Simulation summary

## Zr6Nb2O17 (C2)
r2SCAN shifted to the HSE06 gap results
refractive index at 589 nm nearly parallel to a*: 2.29
refractive index for 589 nm light polarised parallel to the b-axis: 2.30
n(589 nm) at 4° from c: 2.37

## C16H8Br2N2 (Cc, monoclinic)
r2SCAN+rVV10 shifted to the HSE06 gap results
n(589 nm) at 43° from c: 1.57
index of refraction at 589 nm along a principal axis tilted 31° from a: 2.28
refractive index for 589 nm light polarised parallel to the b-axis: 2.62

## NbS3-HP (P21/m, monoclinic)
r2SCAN+rVV10 results
modulus of rigidity (G): 30.4 GPa
elastic modulus: 75.0 GPa
Poisson ratio: 0.23
density ρ: 4.16 g cm⁻³
bulk modulus (K): 40.5 GPa
elastic anisotropy index Aᵁ: 2.2
measured: NbS3 (distorted ZrSe3 type, P-1): density 4.143 g/cm³

## V2W5Cr (Pbam, orthorhombic)
DFT (r2SCAN) results
number of 3d electrons per vanadium atom in filled states: 3.9
vanadium 3d band centre (filled states only, Fermi level at zero): -1.75 eV
number of 5d electrons per tungsten atom in filled states: 5.0
tungsten 5d band centre (filled states only, Fermi level at zero): -2.72 eV
number of 3d electrons per chromium atom in filled states: 5.2
chromium 3d band centre (filled states only, Fermi level at zero): -1.81 eV